Calculated properties

[r2SCAN] Ga4Ru5Nb (P4/mmm): energy above hull = 68 meV/atom, cohesive energy = 5.31 eV/atom, states at Fermi level = 0.57 per eV per atom, unenhanced Sommerfeld coefficient = 13.3 mJ/(mol K²), density = 10.4 g/cm³
[r2SCAN] Ni15FeSb4 (P4/mmm): energy above hull = 41 meV/atom, cohesive energy = 4.32 eV/atom, states at Fermi level = 0.88 per eV per atom, unenhanced Sommerfeld coefficient = 41.6 mJ/(mol K²), density = 9.65 g/cm³, formation energy with spin-orbit coupling = -0.085 eV/atom
[r2SCAN] PaPd6Cu (P4/mmm): energy above hull = 0.0 meV/atom, cohesive energy = 4.91 eV/atom, states at Fermi level = 0.27 per eV per atom, unenhanced Sommerfeld coefficient = 5.04 mJ/(mol K²), density = 12.25 g/cm³, formation energy with spin-orbit coupling = -0.563 eV/atom
[r2SCAN] CaNi2Pd (R-3m): energy above hull = 67 meV/atom, cohesive energy = 4.14 eV/atom, states at Fermi level = 0.62 per eV per atom, unenhanced Sommerfeld coefficient = 5.88 mJ/(mol K²), density = 7.03 g/cm³